Calculated properties

formula, space group, method, result
MoSr3Te5, Amm2, r2SCAN, unit-cell volume (Z = 2) 651.2 Å³
KCsI2, P-3m1, PBE, unit-cell volume 212.8 Å³; number of atoms in the cell 4
Sn4MnMg3Ni8, Pm-3m, SevenNet-0 (machine-learned potential), unit-cell volume (Z = 1) 231.0 Å³
CdNb2Ti, P42/mmc, HSE06, unit-cell volume 143.9 Å³; number of atoms in the cell 8
CuPt2Ti, I4/mmm, SevenNet-0 (machine-learned potential), unit-cell volume (8 atoms) 117.3 Å³
ZnMgO2, R-3m, PBEsol, unit-cell volume (hexagonal axes) 114.5 Å³; number of formula units Z 3; volume per atom 9.542 Å³
Tb3Fe5O12, Ia-3d, revPBE+D3, unit-cell volume (160 atoms) 1907 Å³
Nb2ZrC3, Immm, HSE06, unit-cell volume (Z = 2) 138.9 Å³
2H-NbS2, -, rVV10, unit-cell volume 118.4 Å³; number of formula units Z 2
PtMoZr2, Fm-3m, PBEsol, unit-cell volume 284.8 Å³; number of atoms in the cell 16
LiZnNO4, I-4, r2SCAN+rVV10, unit-cell volume (14 atoms) 143.2 Å³
Ga3CuIr4, Fmmm, PET-OMAD-S (machine-learned potential), unit-cell volume (32 atoms) 429.7 Å³